{"compound": "tetragonal LaSc₂Ag₂", "space_group": "P4/mbm", "method": "r2SCAN", "field gradient Vzz (La) [×10²¹ V/m²]": 11.9, "field gradient's asymmetry (La)": 0.00, "quadrupole coupling size (La) [MHz]": 59.4, "highest NQR line (La) [MHz]": 12.7, "field gradient Vzz (Sc) [×10²¹ V/m²]": 2.21, "field gradient's asymmetry (Sc)": 0.04}
{"compound": "orthorhombic Ti₂AgGa₃", "space_group": "Imm2", "method": "r2SCAN", "field gradient Vzz (Ti) [×10²¹ V/m²]": -6.36, "field gradient's asymmetry (Ti)": 0.02, "quadrupole coupling size (Ti) [MHz]": 38.0, "highest NQR line (Ti) [MHz]": 8.14, "field gradient Vzz (Ag) [×10²¹ V/m²]": 2.19, "field gradient's asymmetry (Ag)": 0.11}
{"compound": "monoclinic LiMn₃S₆", "space_group": "C2/m", "method": "r2SCAN", "field gradient Vzz (Li) [×10²¹ V/m²]": -0.10, "quadrupole coupling size (Li) [MHz]": 0.093, "highest NQR line (Li) [MHz]": 0.047}
{"compound": "cubic Ba₂CaAsO₆", "space_group": "Fm3̄m", "method": "r2SCAN", "field gradient Vzz (Ba) [×10²¹ V/m²]": 0.00, "field gradient Vzz (Ca) [×10²¹ V/m²]": 0.00, "field gradient Vzz (As) [×10²¹ V/m²]": 0.00, "field gradient Vzz (O) [×10²¹ V/m²]": 6.77, "field gradient's asymmetry (O)": 0.00, "quadrupole coupling size (O) [MHz]": 4.19}
{"compound": "trigonal CoPtSbO₆", "space_group": "P3̄1c", "method": "r²SCAN+U", "field gradient Vzz (Co) [×10²¹ V/m²]": 8.67, "field gradient's asymmetry (Co)": 0.00, "quadrupole coupling size (Co) [MHz]": 88.1, "highest NQR line (Co) [MHz]": 18.9, "field gradient Vzz (Sb) [×10²¹ V/m²]": 7.61, "field gradient's asymmetry (Sb)": 0.00}
{"compound": "Na₄Al₃Ge₃O₁₂I sodalite", "method": "r2SCAN", "field gradient Vzz (Na) [×10²¹ V/m²]": 0.58, "field gradient's asymmetry (Na)": 0.00, "quadrupole coupling size (Na) [MHz]": 1.47, "highest NQR line (Na) [MHz]": 0.735, "field gradient Vzz (Al) [×10²¹ V/m²]": 0.018, "field gradient's asymmetry (Al)": 0.00}
{"compound": "Li4Y3AsS8", "space_group": "R-3m", "method": "r2SCAN", "field gradient Vzz (Y) [×10²¹ V/m²]": 1.97, "field gradient's asymmetry (Y)": 0.06, "field gradient Vzz (As) [×10²¹ V/m²]": -1.66, "field gradient's asymmetry (As)": 0.00, "quadrupole coupling size (As) [MHz]": 12.5, "highest NQR line (As) [MHz]": 6.24}
{"compound": "Y5RuZn4", "space_group": "P4/mmm", "method": "r2SCAN", "field gradient Vzz (Ru) [×10²¹ V/m²]": 3.56, "field gradient's asymmetry (Ru)": 0.00, "quadrupole coupling size (Ru) [MHz]": 39.6, "highest NQR line (Ru) [MHz]": 11.9}
{"compound": "monoclinic C₁₆H₁₄CoN₈", "space_group": "P2₁/c", "method": "r²SCAN+rVV10", "field gradient Vzz (Co) [×10²¹ V/m²]": 10.2, "field gradient's asymmetry (Co)": 0.76, "quadrupole coupling size (Co) [MHz]": 104, "highest NQR line (Co) [MHz]": 20.9}
{"compound": "tetragonal TmCuAs₂", "space_group": "P4/nmm", "method": "r2SCAN", "field gradient Vzz (Cu) [×10²¹ V/m²]": 1.00, "field gradient's asymmetry (Cu)": 0.00, "quadrupole coupling size (Cu) [MHz]": 5.33, "highest NQR line (Cu) [MHz]": 2.66}
{"compound": "trigonal ZnTiWO₆", "space_group": "P3̄1c", "method": "r2SCAN", "field gradient Vzz (Zn) [×10²¹ V/m²]": 0.37, "field gradient's asymmetry (Zn)": 0.00, "quadrupole coupling size (Zn) [MHz]": 1.10, "highest NQR line (Zn) [MHz]": 0.330, "field gradient Vzz (Ti) [×10²¹ V/m²]": 1.13, "field gradient's asymmetry (Ti)": 0.00}
{"compound": "hexagonal Ce₃CuSiS₇", "space_group": "P6₃", "method": "r2SCAN", "field gradient Vzz (Cu) [×10²¹ V/m²]": 7.85, "field gradient's asymmetry (Cu)": 0.00, "quadrupole coupling size (Cu) [MHz]": 41.8, "highest NQR line (Cu) [MHz]": 20.9, "field gradient Vzz (Si) [×10²¹ V/m²]": -0.76, "field gradient's asymmetry (Si)": 0.00}
{"compound": "monoclinic Ba₃Pd₄Sn₂", "space_group": "C2/m", "method": "r2SCAN", "field gradient Vzz (Sn) [×10²¹ V/m²]": 4.27, "field gradient's asymmetry (Sn)": 0.12}
{"compound": "orthorhombic SrYGa", "space_group": "Cmcm", "method": "r2SCAN", "field gradient Vzz (Ga) [×10²¹ V/m²]": -4.81, "field gradient's asymmetry (Ga)": 0.03, "quadrupole coupling size (Ga) [MHz]": 19.9, "highest NQR line (Ga) [MHz]": 9.94}
{"compound": "monoclinic K₃NbO(HF₂)F₅", "space_group": "C2/c", "method": "r2SCAN", "field gradient Vzz (Nb) [×10²¹ V/m²]": -15.5, "field gradient's asymmetry (Nb)": 0.13, "quadrupole coupling size (Nb) [MHz]": 120, "highest NQR line (Nb) [MHz]": 19.9, "field gradient Vzz (O) [×10²¹ V/m²]": -5.45, "field gradient's asymmetry (O)": 0.05}
{"compound": "Rb2NbI4Cl2", "space_group": "C2/m", "method": "r²SCAN+rVV10", "field gradient Vzz (Cl) [×10²¹ V/m²]": 5.80, "field gradient's asymmetry (Cl)": 0.24, "quadrupole coupling size (Cl) [MHz]": 11.5, "highest NQR line (Cl) [MHz]": 5.78}
{"compound": "monoclinic TlBa₅I₅", "space_group": "C2/m", "method": "r²SCAN+rVV10", "field gradient Vzz (Tl) [×10²¹ V/m²]": 9.81, "field gradient's asymmetry (Tl)": 0.77}
{"compound": "orthorhombic VAu₂", "space_group": "Immm", "method": "r2SCAN", "field gradient Vzz (V) [×10²¹ V/m²]": 1.86, "field gradient's asymmetry (V)": 0.70, "quadrupole coupling size (V) [MHz]": 2.34, "highest NQR line (V) [MHz]": 0.476}
{"compound": "AgGaTe2", "space_group": "P-4m2", "method": "r²SCAN+rVV10", "field gradient Vzz (Te) [×10²¹ V/m²]": -35.7, "field gradient's asymmetry (Te)": 0.64}
{"compound": "rhombohedral Cs₂CeGe₂O₆", "space_group": "R3̄m", "method": "r²SCAN+U", "field gradient Vzz (Cs) [×10²¹ V/m²]": 5.93, "field gradient's asymmetry (Cs)": 0.00, "quadrupole coupling size (Cs) [MHz]": 0.492, "highest NQR line (Cs) [MHz]": 0.105, "field gradient Vzz (Ce) [×10²¹ V/m²]": 9.12, "field gradient's asymmetry (Ce)": 0.00}
{"compound": "trigonal BaRhAsO₆", "space_group": "P312", "method": "r2SCAN", "field gradient Vzz (Ba) [×10²¹ V/m²]": -13.0, "field gradient's asymmetry (Ba)": 0.01, "quadrupole coupling size (Ba) [MHz]": 74.1, "highest NQR line (Ba) [MHz]": 37.1, "field gradient Vzz (Rh) [×10²¹ V/m²]": -18.0, "field gradient's asymmetry (Rh)": 0.03}
{"compound": "tetragonal HfPdCu", "space_group": "P4/nmm", "method": "r2SCAN", "field gradient Vzz (Hf) [×10²¹ V/m²]": 5.36, "field gradient's asymmetry (Hf)": 0.00, "quadrupole coupling size (Hf) [MHz]": 437, "highest NQR line (Hf) [MHz]": 93.6, "field gradient Vzz (Pd) [×10²¹ V/m²]": -9.91, "field gradient's asymmetry (Pd)": 0.00}
{"compound": "trigonal BaCoOsO₆", "space_group": "P312", "method": "r²SCAN+U", "field gradient Vzz (Ba) [×10²¹ V/m²]": -7.20, "field gradient's asymmetry (Ba)": 0.01, "quadrupole coupling size (Ba) [MHz]": 41.1, "highest NQR line (Ba) [MHz]": 20.5, "field gradient Vzz (Co) [×10²¹ V/m²]": 2.41}
{"compound": "monoclinic AgMgZnF₆", "space_group": "C2/c", "method": "r2SCAN", "field gradient Vzz (Ag) [×10²¹ V/m²]": -22.0, "field gradient's asymmetry (Ag)": 0.24, "field gradient Vzz (Mg) [×10²¹ V/m²]": 0.90, "field gradient's asymmetry (Mg)": 0.21, "quadrupole coupling size (Mg) [MHz]": 4.31, "highest NQR line (Mg) [MHz]": 1.28}
{"compound": "tetragonal Ta₅Mn₄Pd", "space_group": "P4/mmm", "method": "r2SCAN", "field gradient Vzz (Pd) [×10²¹ V/m²]": -7.04, "field gradient's asymmetry (Pd)": 0.00, "quadrupole coupling size (Pd) [MHz]": 112, "highest NQR line (Pd) [MHz]": 33.7}
{"compound": "orthorhombic MgSb₂", "space_group": "Immm", "method": "r²SCAN+rVV10", "field gradient Vzz (Mg) [×10²¹ V/m²]": -1.01, "field gradient's asymmetry (Mg)": 0.64, "quadrupole coupling size (Mg) [MHz]": 4.85, "highest NQR line (Mg) [MHz]": 1.36}
{"compound": "orthorhombic LaY₂Ru", "space_group": "Pnma", "method": "r2SCAN", "field gradient Vzz (Ru) [×10²¹ V/m²]": 11.8, "field gradient's asymmetry (Ru)": 0.05, "quadrupole coupling size (Ru) [MHz]": 131, "highest NQR line (Ru) [MHz]": 39.4}
{"compound": "orthorhombic Cm₂WN₄", "space_group": "Fddd", "method": "r2SCAN", "field gradient Vzz (W) [×10²¹ V/m²]": -28.7, "field gradient's asymmetry (W)": 0.85, "field gradient Vzz (N) [×10²¹ V/m²]": -2.29, "field gradient's asymmetry (N)": 0.79, "quadrupole coupling size (N) [MHz]": 1.13, "highest NQR line (N) [MHz]": 1.07}
{"compound": "tetragonal Ti₄SiP", "space_group": "P4/mcc", "method": "r2SCAN", "field gradient Vzz (P) [×10²¹ V/m²]": 8.24, "field gradient's asymmetry (P)": 0.00}
{"compound": "triclinic Bi₆ScNb₃O₁₈", "space_group": "P1", "method": "r2SCAN", "field gradient Vzz (Sc) [×10²¹ V/m²]": 2.22, "field gradient's asymmetry (Sc)": 0.79, "quadrupole coupling size (Sc) [MHz]": 11.8, "highest NQR line (Sc) [MHz]": 2.36}
{"compound": "triclinic C₁₁H₁₄CuN₄O₇", "space_group": "P1̄", "method": "r²SCAN+rVV10", "field gradient Vzz (Cu) [×10²¹ V/m²]": -7.85, "field gradient's asymmetry (Cu)": 0.62, "quadrupole coupling size (Cu) [MHz]": 41.8, "highest NQR line (Cu) [MHz]": 22.2}
{"compound": "tetragonal TmMgSn", "space_group": "I4/mmm", "method": "r2SCAN", "field gradient Vzz (Mg) [×10²¹ V/m²]": 0.49, "field gradient's asymmetry (Mg)": 0.05, "quadrupole coupling size (Mg) [MHz]": 2.34, "highest NQR line (Mg) [MHz]": 0.701, "field gradient Vzz (Sn) [×10²¹ V/m²]": 6.48, "field gradient's asymmetry (Sn)": 0.00}